According to GGA-PBEsol, Cs6OTe2 (#164) has a static dielectric constant of 11.9.
At the r²SCAN level, Li5Pd6Sn (Cmmm) shows a states at Fermi level with spin-orbit coupling of 0.22 per eV per atom.
At the r2SCAN + SOC level, holes in La3SbS6 (Cmc21) shows a Seebeck coefficient at 600 K (doping 1e+18 per cm³) of 721 μV/K, a Seebeck coefficient at 600 K (doping 1e+19 per cm³) of 522 μV/K and a Seebeck coefficient at 600 K (doping 1e+20 per cm³) of 323 μV/K.
According to TASK, Nb2Se9 (#2) has a calculated excess of the least direct gap over the band gap in TASK of 0.04 eV.
According to r2SCAN + SOC, BaNa2O7Pa2 (#139) has a valence spin splitting of 0.00 meV, a valence spin splitting coefficient α of 0.00 eV Å, a conduction spin splitting of 0.00 meV and a conduction spin splitting coefficient α of 0.00 eV Å.
At the HSE06 level, Ba7Cl4CoO21V6 (#63) shows a calculated band gap of 3.94 eV.
At the r²SCAN level, Ca2Cu2Sn (#71) shows a plasma frequency of 3.20 eV, a rms Fermi velocity of 5.56 ×10⁵ m/s, a resistivity times mean free path of 28.8 ×10⁻¹⁶ Ω m², a lowest plasma frequency of 3.01 eV, a highest plasma frequency of 3.48 eV and a resistivity times mean free path along best axis of 26.5 ×10⁻¹⁶ Ω m².
According to r²SCAN, In2SnSiP4 (Fmm2) (at 600 K) has a cubic forces at classical thermal displacements percent of harmonic of 26, a four phonon percent of heat carrying phonons scattering of 16 and a tunnelling percent of conductivity of 3.
At the r²SCAN level, CuIn3La4 (#25) (uniaxial [010] strain of -0.5%) shows a density of states within about 0.2 eV of the Fermi level of 0.850 states/eV per atom, an energy relative to the unstrained cell of 0.112 meV/atom and a uniaxial stress, positive in tension of -0.184 GPa.
At the r²SCAN level, the (102) surface of Cs3SI (P4/nmm) shows a surface energy of 0.12 J/m2.
At the r²SCAN level, CaInMg2 (#216) shows an interband ε2 (3 eV) of 10 and an interband ε2 (5 eV) of 2.0.
According to r²SCAN, SrZnPdF6 (P312) has a rms displacement along one axis at 0 K (Sr) of 0.043 Å, a rms displacement along one axis at 0 K (Zn) of 0.045 Å, a rms displacement along one axis at 0 K (Pd) of 0.039 Å and a rms displacement along one axis at 0 K (F) of 0.069 Å.
According to r²SCAN, BaN2Zr (#122) has a hole mass (harmonic mean over directions) of 0.889 m_e.
According to HSE06, Ba3Lu2O5Te (#123) has a calculated band gap of 3.00 eV.
At the r2SCAN + SOC level, Ca2InN (#63) (remark: The undoped crystal's own electrons and holes change the coefficient by 10 μV/K or more up to 10²¹ per cm³ at 300 K, up to 10²¹ at 600 K and up to 10²¹ at 900 K, and the second set's often at heavier doping and lower temperature too. Those values hang on the overlap, and on giving electrons and holes the same relaxation time. r2SCAN can close a real gap. HSE06 gives these bands no gap) shows a undoped Seebeck coefficient (a, 300 K) of 11 μV/K, a undoped Seebeck coefficient (a, 600 K) of 13 μV/K, a undoped Seebeck coefficient (a, 900 K) of 9 μV/K, a undoped Seebeck coefficient (b, 300 K) of 41 μV/K, a undoped Seebeck coefficient (b, 600 K) of 84 μV/K and a undoped Seebeck coefficient (b, 900 K) of 114 μV/K.
At the r2SCAN+rVV10 level, a dilute Cu impurity in Eu3InO (#221) (remark: it replaces In; with a chemical potential of -1.59 eV for the replaced atom) shows a heat of solution from its element of 0.15 eV.
At the r²SCAN level, Pd6PtAu5 (Cmmm) shows a mean Bader basin volume (Pd) of 14.9 Å³, a mean Bader basin volume (Pt) of 17.1 Å³ and a mean Bader basin volume (Au) of 17.0 Å³.
According to r²SCAN, BaCa2LaCo (P4/mmm) has a bulk modulus of 22 GPa.
According to r²SCAN, H4PtSr (#71) has a volume of 12.3 Å³/atom.
According to r²SCAN, AlAu2Pt (#99) has a mean Bader basin volume (Au) of 19.2 Å³, a mean Bader basin volume (Pt) of 20.8 Å³ and a mean Bader basin volume (Al) of 4.9 Å³.
According to HSE06, ordered Hg0.5Zn0.5As2 (#1) has a calculated band gap of 0.47 eV.
According to r2SCAN + SOC, free holes in β-As2BaZn2 (#139) (remark: The undoped crystal's own electrons and holes change the coefficient by 10 μV/K or more up to 10¹⁹ per cm³ at 300 K, up to 10²⁰ at 600 K and up to 10²⁰ at 900 K, and the second set's often at heavier doping and lower temperature too. Those values, of which some even have their sign reversed, hang on the overlap, and on giving electrons and holes the same relaxation time. r2SCAN can close a real gap. HSE06 gives these bands a gap of 0.27 eV) has a Seebeck coefficient at 900 K (doping 1e+18 per cm³) of -34 μV/K, a Seebeck coefficient at 900 K (doping 1e+19 per cm³) of -13 μV/K, a Seebeck coefficient at 900 K (doping 1e+20 per cm³) of 124 μV/K and a Seebeck coefficient at 900 K (doping 1e+21 per cm³) of 132 μV/K.
According to PET-OMat-S (machine-learned potential), PbSe2Sr (#166) has a lowest optical phonon at the zone centre (negative if imaginary) of 50.73 cm⁻¹.
At the r²SCAN level, Ag2HfS3 (#64) shows a hole Frohlich coupling of 1.15, a hole polaron binding of 37 meV, a hole polaron mass of 0.77 m_e and a mean longitudinal polar phonon of 31 meV.